Crystal  Space group  Functional  Remark  B/G  Longitudinal sound velocity [km/s]  Shear wave velocity [km/s]  Average speed of sound [km/s]  θD [K]  Minimum phonon thermal conductivity [W/m-K]
tetragonal AgSc2La  P4mm, tetragonal  r2SCAN meta-GGA  metallic, and in good metals electrons carry most of the heat  1.99  4.05  2.22  2.47  249  0.54